First-principles data

crystal	theory	remark	result
Ir(001) on a corundum-structured Al₂O₃(112̄0) substrate	r²SCAN+rVV10	this method failed a lab check: a work of adhesion's change between two substrates	work of separation 1.96 J/m²; work of adhesion (at most twice the metal's surface energy) 1.96 J/m²; contact angle 117 degrees
P63/mmc Zr3Al3C5(0001) on P63/mmc InGaO3(0001)	r²SCAN+rVV10	this method failed a lab check: work of separation	work of separation 2.66 J/m²
film of P6₃/mmc Ti₂AlC(0001) on C2/m Nb₂Se(100)	r²SCAN+rVV10	-	work of separation 3.05 J/m²; shortest distance across 2.46 Å; contact potential 0.80 eV
film of Im3̄m Na(100) on I4₁/amd Zr₉S₂(001)	r²SCAN+rVV10	-	work of separation 1.28 J/m²; shortest distance across 3.31 Å; contact potential -0.939 eV